Simulation summary

At the DFT-HSE06 level, AgY5Se8 (#216) shows a high-frequency dielectric constant of 5.73, an optical index n of 2.39, a Δn of 0.000, a sub-bandgap reflectance of 0.169 and an electronic polarizability of 59.4 Å³ per formula unit.
At the r²SCAN + spin-orbit coupling level, rock-salt AgBr (#225) (remark: The undoped crystal's own electrons and holes change the coefficient by 10 μV/K or more up to 10¹⁸ per cm³ at 900 K, and the second set's often at heavier doping and lower temperature too. Those values hang on the gap, and on giving electrons and holes the same relaxation time. r2SCAN usually makes a gap too narrow. HSE06 gives these bands a gap of 1.92 eV) shows an undoped conductivity σ divided by scattering time τ at 900 K of 0.0067 ×10¹⁸ per Ω m s.
According to DFT-r2SCAN, SnZnP4O12 (#15) has a P–O nearest-neighbor distance of 1.48 Å, a Zn–O nearest-neighbor distance of 1.97 Å and a Sn–O nearest-neighbor distance of 2.52 Å.
At the r²SCAN+rVV10 level, amorphous zinc magnesium hafnium indium oxide (Zn0.46Mg0.28Hf0.21In0.05O1.235) (remark: a learned potential made the glass; this method failed its lab check; its conductivities tend to be low) shows an Allen–Feldman thermal conductivity κAF at T = 100 K of 0.413 W m-1 K-1, an Allen–Feldman thermal conductivity κAF at T = 150 K of 0.560 W m-1 K-1, an Allen–Feldman thermal conductivity κAF at T = 200 K of 0.665 W m-1 K-1, an Allen–Feldman thermal conductivity κAF at T = 250 K of 0.738 W m-1 K-1, an Allen–Feldman thermal conductivity κAF at T = 400 K of 0.850 W m-1 K-1 and an Allen–Feldman thermal conductivity κAF at T = 500 K of 0.883 W m-1 K-1.
According to DFT-r2SCAN, Al3IrSc2 (#194) has a number of electrons in occupied 3d states per Sc atom of 1.8, a DOS-weighted average of E − EF over occupied Sc 3d states of -1.91 eV, a number of electrons in occupied 5d states per Ir atom of 8.1, a DOS-weighted average of E − EF over occupied Ir 5d states of -3.19 eV, a number of electrons in occupied 3p states per Al atom of 2.5 and a DOS-weighted average of E − EF over occupied Al 3p states of -3.42 eV.
At the r²SCAN+rVV10 level, Cs2RbAs2 (C2/c) shows a net spin moment of 0.20 μB/atom.
At the r²SCAN+rVV10 with HSE06 band edges level, a cadmium-site vacancy (V_Cd) in ordered Hg0.5Cd0.5Te (#8) (2a (0.75, 0, 0.25), allowed μi giving the lowest defect ΔHf) shows a ΔHf (EF = E_VBM + Eg/2) of 1.09 eV.
According to PET-MAD-S 1.6 (machine-learned potential), TaNaAs2 (#122) has a lowest q = 0 optical phonon frequency ν_opt (minus sign if imaginary) of 46.74 cm^-1.
According to DFT-r2SCAN, Nb2V3W (R-3m) has an elastic stiffness C11 of 307 GPa, an elastic stiffness C12 of 163 GPa, an elastic stiffness C13 of 166 GPa, an elastic stiffness C33 of 336 GPa, an elastic stiffness C44 of 79.2 GPa and an elastic stiffness C14 of 8.4 GPa.
At the r²SCAN+rVV10 with HSE06 band edges level, the MgAg(100) (Pm-3m)/PbTi3O7(001) (P2_1/m) interface (remark: this method failed a lab check: a barrier's change between two metals on one substrate) shows an n-type barrier height of 0.525 eV and a p-type barrier height of 2.76 eV.
At the r²SCAN+rVV10 level, the Pt(111)–YTaO4(−111) interface (remark: this method failed a lab check: a work of adhesion's change between two substrates) shows an interfacial work of separation of 1.09 J/m2, a W_adh (upper limit 2 × metal surface energy) of 1.09 J/m2 and a wetting angle of 119 °.
At the r²SCAN+rVV10 level, HgMg2O3 (#59) shows an atomic volume of 12.4 Å³/atom.
At the r²SCAN+U+rVV10 level, TiGa2F6 (#164) shows an electric field gradient (EFG) Vzz at gallium nuclei of -6.08 ×10²¹ V/m², a gallium electric field gradient (EFG) asymmetry parameter of 0.00, a modulus of the gallium nuclear quadrupole coupling e²Qq/h of 25.1 MHz, a maximum gallium nuclear quadrupole resonance (NQR) frequency of 12.6 MHz, an electric field gradient (EFG) Vzz at titanium nuclei of -0.34 ×10²¹ V/m² and a titanium electric field gradient (EFG) asymmetry parameter of 0.00.
At the DFT-HSE06 level, TiSiC2 (#160) (P = 3 GPa) shows a computed min. direct gap of 2.220 eV.
At the DFT-r2SCAN level, Ti2HfSc3N6 (#12) shows an interband part of Im ε(ω) at a photon energy of 0.5 eV of 20, an interband part of Im ε(ω) at a photon energy of 0.75 eV of 5.1, an interband part of Im ε(ω) at a photon energy of 1 eV of 5.5, an interband part of Im ε(ω) at a photon energy of 1.25 eV of 4.0, an interband part of Im ε(ω) at a photon energy of 1.5 eV of 2.7 and an interband part of Im ε(ω) at a photon energy of 2 eV of 1.6.
According to DFT-r2SCAN, Zr2Bi (I4/mmm) has a reflectance at 450 nm of 41 %, a reflectance at 550 nm of 45 %, a reflectance at 633 nm of 50 % and a reflectance at 650 nm of 52 %.
In the lab, HgCl (I4/mmm) shows a = 4.478, c = 10.91 Å (calomel, 299 K, X-ray diffraction). According to r²SCAN-L, HgCl (I4/mmm) has a cell length a of 4.534 Å and a c lattice constant of 11.111 Å.
According to DFT-r2SCAN, MoW3V3 (#2) has a V 3d partial density of states at the Fermi level per eV per V atom of 0.78, a W 5d partial density of states at the Fermi level per eV per W atom of 0.30 and a Mo 4d partial density of states at the Fermi level per eV per Mo atom of 0.31.
According to DFT-r2SCAN, Cd5ZnS4Te2 (P3m1) has a ΔEf of -0.69 eV per atom.
According to DFT-HSE06, Sr2GeO4 (I4/mmm) has a computed E_gap of 4.59 eV.
According to DFT-r2SCAN, Mg5Sc3 (#229) has an unscreened plasma frequency of 2.75 eV, a Fermi-surface rms average of vF of 3.05 ×10⁵ m/s and a product of electrical resistivity ρ and carrier mean free path λ of 22.3 ×10⁻¹⁶ Ω m².
At the r²SCAN+U level, TiYF6 (#71) shows a 300 K effective density of valence-band states NV of 6.7e+20 per cm³.
At the r²SCAN+SOC level, a gallium-for-indium substitution (Ga_In) (site 3 of 3) in In5Sc3 (#65) (1 out of 20) shows an electronic density of states near the Fermi level (within about 0.4 eV) of 0.566 states/eV per atom.
At the r²SCAN+rVV10 level, ZrYSe3 (#5) shows an elastic stiffness C44 of 39.2 GPa, an elastic stiffness C55 of 38.7 GPa, an elastic stiffness C66 of 38.8 GPa, an elastic stiffness C15 of -16.9 GPa, an elastic stiffness C25 of 14.1 GPa and an elastic stiffness C35 of -1.8 GPa.
According to DFT-r2SCAN, FeNi12Sb3 (P4/mmm) has an unscreened plasma frequency of 2.99 eV, a Fermi-surface rms average of vF of 2.11 ×10⁵ m/s, a product of electrical resistivity ρ and carrier mean free path λ of 13.9 ×10⁻¹⁶ Ω m², a minimum unscreened plasma frequency of 2.64 eV, an ωp,max of 3.15 eV and a ρ × λ (best axis) of 12.4 ×10⁻¹⁶ Ω m².
According to DFT-r2SCAN, AlRuMnTi (#216) has a ΔEf of -0.58 eV per atom.
At the r²SCAN+rVV10 level, TaMnTe4 (#12) shows a Mn–Te nearest-neighbor distance of 2.76 Å and a Ta–Te nearest-neighbor distance of 2.78 Å.
Measurements on TlBr (Pm-3m) find a static permittivity of 30.3 (298 K, 10^3 to 10^7 Hz). At the r²SCAN0 level, B2 TlBr shows a static εr of 59.8.
According to DFT-HSE06, Mn4Pt2CuAg (C222) has an electronic density of states near the Fermi level (within about 0.2 eV) of 0.292 states/eV per atom, a spin polarization near the Fermi level of 2.00 % and a maximum local spin moment of 4.291 μ_B.
At the rVV10 level, ordered NiBr1.25Cl0.75 (#1) shows an incompressibility of 24 GPa.
At the DFT-r2SCAN level, CoFe3Zr2 (#194) shows a ratio of absorption cross-section to particle volume for a small sphere suspended in water at wavelengths of 400 to 700 nm of 13 μm²/μm³ and a ratio of absorption cross-section to particle volume for a small sphere suspended in water at wavelengths of 700 to 1350 nm of 3.5 μm²/μm³.
According to HLE17, Zn3SeTe2 (#21) (biaxial ε∥ = +0.75%, (001) plane) has a computed min. direct gap of 0.820 eV.